Simulation summary

| crystal | symmetry | theory | result |
|---|---|---|---|
| anhydrite (CaSO4) | Cmcm | MACE-MPA-0 (machine-learned potential) | unit cell volume 316.5 Å³; number of formula units Z 4; volume per atom 13.19 Å³ |
| ScYN2 | C2/m, #12 | LDA | unit cell volume 200.0 Å³; number of formula units Z 4 |
| Mn4Fe2Si3Ge3 | Imm2, #44 | r²SCAN | unit cell volume 342.4 Å³; number of formula units Z 2 |
| Mg5C | R-3m, #166 | optPBE-vdW | unit cell volume (hexagonal axes) 365.1 Å³; number of atoms in the cell 18 |
| Ta3AlB8 | P6/mmm | LDA | unit cell volume 104.9 Å³; number of formula units Z 1 |
| Cu3Au-type PdCu3 | - | rev-vdW-DF2 | unit cell volume 50.48 Å³; number of atoms in the cell 4; volume per atom 12.62 Å³ |
| IrGe | C2/m, #12 | r²SCAN | unit cell volume 256.4 Å³; number of atoms in the cell 16 |
| InAlS3 | Cc | HSE06+D3 | unit cell volume 443.4 Å³; number of formula units Z 4 |
| TaWRh3Co3 | P-4m2, #115 | SevenNet-0 (machine-learned potential) | unit cell volume (8 atoms) 107.6 Å³ |
| Sr2MgTeO6 | C2/m | r2SCAN+rVV10 | unit cell volume (20 atoms) 246.4 Å³ |
| TiTaRu2Al4 | P4mm | r²SCAN | unit cell volume 124.9 Å³; number of formula units Z 1; volume per atom 15.61 Å³ |
| Rb2SnH5F | I4mm, #107 | r²SCAN | unit cell volume 315.1 Å³; number of formula units Z 2; volume per atom 17.50 Å³ |
| Ta3WO8 | Cmmm | r²SCAN | unit cell volume (Z = 2) 278.7 Å³ |
| Y4AlGa3O12 | P-1, #2 | r²SCAN | unit cell volume 216.4 Å³; number of atoms in the cell 20 |
| Hf4NiSi | I422, #97 | r²SCAN | unit cell volume (Z = 2) 219.0 Å³ |
| Ba5Bi2OSe | P4/mmm, #123 | MACE-MPA-0 (machine-learned potential) | unit cell volume (Z = 1) 351.9 Å³; volume per atom 39.10 Å³ |